Crystal, Space group, System, Method, Remark, Energy relative to the R3 order [meV/atom]
FeSnPb2O6, "R-3, rhombohedral", "R-3 chemical order, 0% hetero-pairs", PET-OMat-S (machine-learned potential), doubtful: it includes the strain energy of another functional's geometry, -4.887